Task: estimate the DFT (LDA) result for intermetallic RhIr<sub>5</sub>Al<sub>6</sub> (space group P4/mmm).
Answer: unit cell volume (12 atoms) 157.0 Å³

Task: estimate the PET-OMat-S (machine-learned potential) result for intermetallic ScCu<sub>2</sub>Ga<sub>3</sub> (space group P6/mmm).
Answer: unit cell volume 95.29 Å³ and number of atoms in the cell 6

Task: estimate the r2SCAN+rVV10 result for Ba8Pt3S (space group R-3m).
Answer: unit cell volume (hexagonal axes) 1626 Å³ and number of formula units Z 3

Q: What does SevenNet-0 (machine-learned potential) give for intermetallic Rh<sub>8</sub>Pt (space group I4/mmm)?
A: The unit cell volume (Z = 2) is 259.5 Å³.

Q: What does BLYP give for the sodium lead selenide Na<sub>2</sub>Pb<sub>2</sub>Se<sub>3</sub> (space group C2/m)?
A: The unit cell volume is 496.5 Å³ and the number of atoms in the cell is 14.

Q: What does r2SCAN+rVV10 give for C<sub>16</sub>H<sub>8</sub>Br<sub>2</sub>O<sub>4</sub> (space group C2/c)?
A: The unit cell volume is 1363 Å³, the number of atoms in the cell is 120 and the volume per atom is 11.36 Å³.

Task: estimate the r2SCAN+rVV10 result for the lead mercury chloride Pb<sub>4</sub>HgCl<sub>8</sub> (space group C2/m).
Answer: unit cell volume (Z = 2) 813.0 Å³

Q: What does MACE-MPA-0 (machine-learned potential) give for YMg2 (space group P63/mmc)?
A: The unit cell volume (12 atoms) is 317.3 Å³.